First-principles data

At the r2SCAN+rVV10 shifted to the HSE06 gap level, monoclinic C4H4CdN6S4 [No. 15] shows a direct absorption onset at α = 1 μm⁻¹ of 3.91 eV, a theoretical offset of the absorption onset above the band gap of 0.28 eV, a direct absorption onset at α = 10 μm⁻¹ of 4.12 eV, a direct contribution to the absorption coefficient at 589 nm of 0.00 per μm and a photovoltaic efficiency limit of a 0.5 μm film from direct optical transitions of 0.2 %.
At the r2SCAN shifted to the HSE06 gap level, trigonal MoY2Ra3O9 [No. 164] shows a direct absorption onset at α = 1 μm⁻¹ of 3.48 eV, a theoretical offset of the absorption onset above the band gap of 0.24 eV, a direct absorption onset at α = 10 μm⁻¹ of 3.91 eV, a direct contribution to the absorption coefficient at 589 nm of 0.00 per μm and a photovoltaic efficiency limit of a 0.5 μm film from direct optical transitions of 1.2 %.
At the r2SCAN+rVV10 shifted to the HSE06 gap level, C18H30F2O2P2 [P-1] shows a direct absorption onset at α = 1 μm⁻¹ of 4.00 eV, a theoretical offset of the absorption onset above the band gap of 0.02 eV, a direct absorption onset at α = 10 μm⁻¹ of 4.00 eV, a direct contribution to the absorption coefficient at 589 nm of 0.00 per μm and a photovoltaic efficiency limit of a 0.5 μm film from direct optical transitions of 0.0 %.
At the r2SCAN+rVV10 shifted to the HSE06 gap level, monoclinic C4H8N10O4 [No. 14] shows a direct absorption onset at α = 1 μm⁻¹ of 5.37 eV, a theoretical offset of the absorption onset above the band gap of 0.23 eV, a direct absorption onset at α = 10 μm⁻¹ of 5.91 eV, a direct contribution to the absorption coefficient at 589 nm of 0.00 per μm and a photovoltaic efficiency limit of a 0.5 μm film from direct optical transitions of 0.0 %.